First-principles data

r2SCAN+rVV10 predicts that Ba<sub>7</sub>SrTi<sub>8</sub>O<sub>24</sub> (I4mm) has a conventional cell volume (80 atoms) of 1014 Å³ and a volume per atom of 12.67 Å³.
r2SCANh predicts that YIn(BO<sub>3</sub>)<sub>2</sub> (R-3) has a conventional cell volume (hexagonal axes, 30 atoms) of 333.0 Å³.